1L-ZrS3/1L-MgAl2Se4 / r2SCAN+rVV10 with HSE06 band edges (remark: this method failed a lab check: barrier for holes) / valence band offset ΔEv (positive if lower in ZrS3) 1.19 eV